First-principles data

Ca2RhTaO6 [#14] was studied in DFT-r2SCAN, where its shear modulus equals 90.7 GPa, its tensile modulus equals 234 GPa, its Poisson ratio equals 0.29, its volumetric mass density equals 6.52 g/cm3, its bulk modulus B equals 188 GPa and its universal elastic anisotropy index equals 0.65. CrRh5Ir2 [#139] was studied in DFT-r2SCAN, where its Cr 3d partial density of states at the Fermi level per eV per Cr atom equals 0.91, its Rh 4d partial density of states at the Fermi level per eV per Rh atom equals 0.86 and its Ir 5d partial density of states at the Fermi level per eV per Ir atom equals 0.98. Within DFT-r2SCAN, CoNi2Ir [#119] is found to have a DOS at E_F with SOC of 0.79 per eV per atom and a spin-orbit-corrected cohesive energy E_coh of 5.05 eV atom⁻¹. Hole carriers in C8H8BF2LiN2O4 [#11] was studied in HSE06 + SOC (remark: The holes are so heavy that they may hop rather than move in bands, which the calculation assumes), where its thermoelectric power at 900 K and a carrier density of 1e+18 cm⁻³ equals 775 μV K⁻¹, its thermoelectric power at 900 K and a carrier density of 1e+19 cm⁻³ equals 577 μV K⁻¹, its thermoelectric power at 900 K and a carrier density of 1e+20 cm⁻³ equals 377 μV K⁻¹ and its thermoelectric power at 900 K and a carrier density of 1e+21 cm⁻³ equals 170 μV K⁻¹. Within DFT-HSE06, Sr8CoFe7O24 [#221] is found to have a theoretical band gap in one spin channel of 1.44 eV. Within r2SCAN+rVV10, TlSn2Cl6 [#12] is found to have a plasma energy of 2.76 eV, a Fermi velocity v_F (rms) of 8.01 ×10⁵ m/s, a ρλ of 51.4 ×10⁻¹⁶ Ω m², a smallest principal plasma frequency of 0.10 eV, a Drude plasma energy (maximum over directions) of 4.78 eV and a product of resistivity and electron mean free path along the most favourable axis of 17.2 ×10⁻¹⁶ Ω m². YZr2As3 [#71] was studied in DFT-r2SCAN, where its incompressibility equals 110 GPa. CdZrF6 [Fm-3m] was studied in DFT-r2SCAN, where its mean Bader effective charge Q_B of Cd equals 1.59 e, its mean Bader effective charge Q_B of Zr equals 2.91 e and its mean Bader effective charge Q_B of F equals -0.75 e.